Calculated properties

compound	space group	system	experiment	method	remark	result
K2LaIO6	No. 163	-	-	DFT (r2SCAN)	-	average volume per atom 18.1 A^3/atom
Ca3SiI2	No. 164	-	-	r2SCAN+rVV10	-	volumetric mass density 3.28 g/cm³; energy above the lowest-energy combination of other phases 204 meV/atom; atomization energy per atom 3.41 eV atom⁻¹; electronic DOS g(EF) 0.71 per eV per atom
NaNi4O4F	No. 139	-	-	r2SCAN+rVV10	-	formation energy from the elements -1.49 eV atom⁻¹
TiTeSe	No. 164	-	-	DFT (r2SCAN)	-	formation energy from the elements -1.05 eV atom⁻¹
pyrargyrite (Ag3SbS3)	-	-	-	hybrid DFT (HSE06)	-	calculated minimum vertical gap between the valence and conduction bands 2.14 eV
β-Li3N	-	-	-	DFT (PBEsol)	without LO-TO splitting	highest optical phonon frequency at Γ 616 cm-1
tetragonal BaO2	No. 139	+2.4% biaxial strain in the (001) plane, other dimensions held	-	DFT (PBE)	-	calculated energy band gap 2.26 eV
B2 RuAl	-	-	-	DFT (PBE)	-	density of states within about 0.2 eV of the Fermi energy 0.813 states/eV per atom; ⟨vF⟩ 5.454 10⁵ m/s; orientationally averaged unscreened plasma frequency 7.683 eV; direction-averaged resistivity scaling figure of merit (ρ0λ) 5.630 10⁻¹⁶ Ω m²
CaZnF4	No. 88	-	-	DFT (r2SCAN)	-	magnetization M 0.00 μ_B/atom
PbPdF4	No. 140	-	density 6.92 g/cm³ (KBrF4 type, X-ray)	DFT (r2SCAN)	-	volumetric mass density 6.90 g/cm³; energy above the lowest-energy combination of other phases -4 meV/atom; atomization energy per atom 3.73 eV atom⁻¹
Mg4PbSi	P4/mmm	-	-	LAK	-	average volume per atom 24.2 A^3/atom
Co2VO4	No. 141	-	-	r2SCAN+U	-	formation energy from the elements -1.75 eV atom⁻¹
Tl4CuO2I2	No. 72	-	-	r2SCAN+rVV10	-	volumetric mass density 7.65 g/cm³; energy above the lowest-energy combination of other phases 64 meV/atom; atomization energy per atom 3.13 eV atom⁻¹
Ba2CuO2Cl	No. 166	+1.5% uniaxial strain along [0001]	-	DFT (PBEsol)	-	lowest q = 0 optical phonon frequency ν_opt (minus sign if imaginary) 43.26 cm-1; average lattice thermal conductivity at 300 K 2.903 W m⁻¹ K⁻¹; in-plane (⊥ c) lattice thermal conductivity at 300 K 3.173 W m⁻¹ K⁻¹; phonon thermal conductivity along the c-axis at 300 K 2.362 W m⁻¹ K⁻¹; isotropic average of the lattice thermal conductivity tensor at 300 K in the absence of isotopic disorder 2.918 W m⁻¹ K⁻¹
DyVO4	No. 141	-	-	DFT (r2SCAN)	-	volumetric mass density 5.80 g/cm³; energy above the lowest-energy combination of other phases -203 meV/atom
Ba2CrOsO6	No. 186	transition: Curie	-	PBE force theorem, Monte Carlo	-	Curie temperature TC from force-theorem exchange parameters 713 K